Calculated properties

Calculations on tetragonal SrYFe2O5 (P4/mmm) with DFT (PBEsol) yield a unit cell volume of 102.7 Å³ and a number of formula units Z of 1.
Calculations on rhombohedral Sc4RhInGa2 (R-3m) with r2SCAN meta-GGA yield a volume of the unit cell (hexagonal axes, Z = 3) of 458.4 Å³.
With HSE06 hybrid DFT, we obtain for orthorhombic MgCu5 (Cmmm) a cell volume V of 155.6 Å³ and a number of formula units Z of 2.
With vdW-DF-cx, we obtain for tetragonal Ba2MoCuN (P4/mmm) a unit-cell volume of 126.9 Å³ and a number of formula units Z of 1.
Calculations on hexagonal U3Co13B2 (P6/mmm) with r2SCAN meta-GGA yield a unit cell volume of 223.7 Å³ and a number of formula units Z of 1.
With DFT (PBEsol), we obtain for Ta2WVC4 (Amm2) a conventional cell volume (Z = 2) of 168.6 Å³.
With r2SCAN meta-GGA, we obtain for tetragonal V3Au2 (I4/mmm) a volume of the unit cell of 148.5 Å³, a number of atoms in the cell of 10 and a volume per atom of 14.85 Å³.
With SG4, we obtain for tetragonal ZnIn2SiN4 (I-42m) a unit cell volume (Z = 2) of 202.4 Å³ and a volume per atom of 12.65 Å³.
Calculations on Rb2GeClBr3 (Immm) with vdW-DF2 yield a volume of the unit cell of 528.1 Å³ and a number of atoms in the cell of 14.
With HSE06 hybrid DFT, we obtain for LiNbO3-type ZnSnO3 (R3c) a cell volume (hexagonal axes) of 338.2 Å³, a number of formula units Z of 6 and a volume per atom of 11.27 Å³.
Calculations on rhombohedral Au4InAg (R3) with DFT (PBEsol) yield a unit cell volume (hexagonal axes) of 313.4 Å³ and a number of atoms in the cell of 18.
With r2SCANh, we obtain for sanmartinite (ZnWO4) a cell volume V of 130.7 Å³ and a number of atoms in the cell of 12.